Formula; Symmetry; Theory; Result
KOs2O6; P4/mmm, #123; DFT-r2SCAN; "unit cell volume 238.5 Å³; number of atoms in the cell 18; volume per atom 13.25 Å³"
BaAgBiTe3; P2_1/m, #11; DFT-r2SCAN; unit cell volume (Z = 2) 420.7 Å³
SrCa2PbSe4; P2/m; r2SCAN-L; unit cell volume (Z = 1) 224.5 Å³
Sc2Co; I4/mcm, #140; DFT-r2SCAN; "unit cell volume 224.8 Å³; number of formula units Z 4"
SnNi3Au3In3; P3m1, #156; SevenNet-l3i5 (machine-learned potential); "unit cell volume 198.1 Å³; number of formula units Z 1"
AgGa5Se8; P-42m, #111; DFT-r2SCAN; "unit cell volume 350.8 Å³; number of formula units Z 1"
NbNi2; Immm; PET-OMat-S (machine-learned potential); unit cell volume (6 atoms) 78.98 Å³
Cs3RbLi2In2I12; R3m, #160; DFT-PBEsol; "unit cell volume (hexagonal axes) 2399 Å³; number of formula units Z 3"
SiGe; P-6m2, #187; Tersoff (force field); "unit cell volume 85.12 Å³; number of atoms in the cell 4; volume per atom 21.28 Å³"
La3ScO6; R3; DFT-PBEsol; "unit cell volume (hexagonal axes) 514.7 Å³; number of atoms in the cell 30; volume per atom 17.16 Å³"
Ca3MgO4; Cmmm, #65; MACE-MPA-0+D3(BJ) (machine-learned potential); "unit cell volume 202.7 Å³; number of formula units Z 2"
K2MoCl6; Fm-3m, #225; WC; unit cell volume (Z = 4) 935.9 Å³